Simulation summary

Calculations on NaMn3Cl8 in C2/m with r²SCAN+U+rVV10 yield a volume of the conventional unit cell (24 atoms) of 553.9 Å³. Calculations on Hf₃SiN in Cmcm, No. 63 with DFT (PBEsol) yield a volume of the conventional unit cell (20 atoms) of 310.7 Å³. With r²SCAN+U, we obtain for potassium manganese oxide (KMn₃O₆) in C2/m, No. 12 a volume of the conventional unit cell (20 atoms) of 283.4 Å³. With PET-OMAD-S (machine-learned potential), we obtain for NbTaAsP in Cm, No. 8 a volume of the conventional unit cell of 391.9 Å³ and a number of atoms in the cell of 24. With DFT (PBE), we obtain for macedonite (TiPbO₃) (remark: doubtful: it relaxed to a cell whose proportions differ from the given one's by over 8%) a volume of the conventional unit cell of 70.17 Å³, a number of formula units Z of 1 and a volume per atom of 14.03 Å³. With TM, we obtain for Sn₂Ga₄TeS in I4̄, No. 82 a volume of the conventional unit cell of 429.7 Å³ and a number of formula units Z of 2. Calculations on GeSi2O6 in Ibam with r2SCAN meta-GGA yield a volume of the conventional unit cell of 522.7 Å³ and a number of formula units Z of 4. With r2SCAN meta-GGA, we obtain for intermetallic Y₃Zn₇Ga₄ in C2/m, No. 12 a volume of the conventional unit cell (28 atoms) of 495.6 Å³. Calculations on intermetallic Eu₃Ir₄Sn₄ in I4̄3m, No. 217 with PBE+U yield a volume of the conventional unit cell (22 atoms) of 540.3 Å³ and a volume per atom of 24.56 Å³. Calculations on PtAg3 in Pm-3m with SevenNet-l3i5 (machine-learned potential) yield a volume of the conventional unit cell of 69.07 Å³ and a number of atoms in the cell of 4. Calculations on tin sulfide (SnS₂) in Ibam, No. 72 with r²SCAN+rVV10 yield a volume of the conventional unit cell of 348.2 Å³, a number of formula units Z of 4 and a volume per atom of 29.02 Å³. Calculations on PbSbO2Cl in Cmcm with MACE-MPA-0 (machine-learned potential) yield a volume of the conventional unit cell (Z = 4) of 399.3 Å³. With HSE06 hybrid DFT, we obtain for Mg2YAg in F-43m a volume of the conventional unit cell (Z = 4) of 360.4 Å³. With HSE06 hybrid DFT, we obtain for intermetallic TaAlSn in Imma, No. 74 a volume of the conventional unit cell (Z = 4) of 269.9 Å³. Calculations on intermetallic CoAg₂Cu in P4mm, No. 99 with DFT (PBEsol) yield a volume of the conventional unit cell of 55.31 Å³ and a number of atoms in the cell of 4. Calculations on intermetallic NbSn₁₃ in Pm, No. 6 with r2SCAN meta-GGA yield a volume of the conventional unit cell of 380.9 Å³ and a number of formula units Z of 1. Calculations on B1 PbS with DFT (PBEsol) yield a volume of the conventional unit cell of 205.5 Å³ and a number of atoms in the cell of 8. Calculations on CuMg2Se3 in P63/mcm with r2SCAN meta-GGA yield a volume of the conventional unit cell of 254.5 Å³ and a number of formula units Z of 2. With r2SCAN meta-GGA, we obtain for intermetallic Co₄Pd₃ in R3̄m, No. 166 a volume of the conventional unit cell (hexagonal axes) of 267.5 Å³, a number of formula units Z of 3 and a volume per atom of 12.74 Å³. Calculations on KIn2PuI6 in R3 with r²SCAN+rVV10 yield a volume of the conventional unit cell (hexagonal axes) of 1363 Å³ and a number of formula units Z of 3. With DFT (PBEsol), we obtain for Cs2S3 in Cmc21 a volume of the conventional unit cell of 662.4 Å³ and a number of atoms in the cell of 20. With r2SCAN meta-GGA, we obtain for NiAs-type MnSe a volume of the conventional unit cell of 78.96 Å³, a number of atoms in the cell of 4 and a volume per atom of 19.74 Å³. Calculations on intermetallic Sc₃Ir₂Tl in P4/mmm, No. 123 with SG4 yield a volume of the conventional unit cell of 110.8 Å³ and a number of atoms in the cell of 6. With r2SCAN meta-GGA, we obtain for tantalum tungsten carbide (Ta₅WC₃) in P3m1, No. 156 a volume of the conventional unit cell (Z = 1) of 122.0 Å³.